| crystal | symmetry | method | atomic volume [A^3/atom] |
|---|---|---|---|
| AgAuSn2 | P-3m1 | r²SCAN | 23.2 |
| Cs<sub>2</sub>CrOF<sub>3</sub> | P2<sub>1</sub>/m, No. 11 | r²SCAN+rVV10 | 18.5 |